Q: What does DFT-r2SCAN give for Tl2NpO2F4 (C2/m)?
A: The Np magnetic moment is 0.81 Bohr magnetons and the O magnetic moment is -0.03 Bohr magnetons.

Task: estimate the non-SCC DFTB (tight binding) result for Si5C3 (R3m, no. 160) (-1% uniaxial strain parallel to [0001]) (remark: doubtful: it relaxed to a cell whose proportions differ from the given one's by over 8%).
Answer: lowest zone-centre optic mode frequency (negative when imaginary) 117.8 1/cm